Calculated properties

Calculations on In8Cu2AuAg (space group I4/mmm, no. 139) with HSE12+SOC yield a unit cell volume (Z = 2) of 537.4 Å³ and a volume per atom of 22.39 Å³. Calculations on HoFe4Si6 (space group I-42m) with DFT (PBE) yield a unit cell volume of 305.4 Å³ and a number of formula units Z of 2. Calculations on ordered SrZr0.5Ti0.5O3 (space group P4/mmm, no. 123) with rigid-ion Morse (force field) yield a unit cell volume of 132.1 Å³ and a number of atoms in the cell of 10. Calculations on FeLi2O3 (space group C2/m, no. 12) with PET-OMat-S (machine-learned potential) yield a unit cell volume of 213.6 Å³ and a number of atoms in the cell of 24. With DFT (PBE), we obtain for CoPtSmGe2 (space group P4/nmm, no. 129) a unit cell volume (Z = 2) of 179.0 Å³. With DFT (r2SCAN), we obtain for GaAuMnLi (space group F-43m, no. 216) a unit cell volume of 240.6 Å³, a number of atoms in the cell of 16 and a volume per atom of 15.04 Å³. Calculations on InGa2AlAs4 (space group I-4) with DFT (r2SCAN) yield a unit cell volume of 385.7 Å³ and a number of formula units Z of 2. Calculations on VTaO5 (space group I4mm, no. 107) with DFT (PBE) yield a unit cell volume of 243.0 Å³ and a number of atoms in the cell of 14. Calculations on Au2BiSn (space group P-6m2) with DFT (r2SCAN) yield a unit cell volume of 98.16 Å³, a number of atoms in the cell of 4 and a volume per atom of 24.54 Å³. With GFN1-xTB (tight binding), we obtain for Al3Ga2As5 (space group Cm, no. 8) a unit cell volume of 451.9 Å³, a number of formula units Z of 2 and a volume per atom of 22.59 Å³. Calculations on Al2CuAu (space group P2/m, no. 10) with DFT (PBEsol) yield a unit cell volume (Z = 1) of 59.66 Å³ and a volume per atom of 14.91 Å³. Calculations on Sc6Sb5As (space group C2/m, no. 12) with DFT (r2SCAN) yield a unit cell volume (24 atoms) of 589.9 Å³.